First-principles data

Compound; Space group; Method; Calculated bandgap [eV]
rhombohedral Ba3IrO9Ru2; R-3m; HSE06; 0.00